DFT results

We ran RPBE on CuBa2TeO6 (C2/m) (remark: it relaxed far from the starting structure; the highest of several in any direction) and found that its zone-centre longitudinal optic mode frequency is 633 cm-1. We ran revPBE+D3 on VNdO4 (I41/amd) (remark: the highest of several in any direction) and found that its zone-centre longitudinal optic mode frequency is 927 cm-1.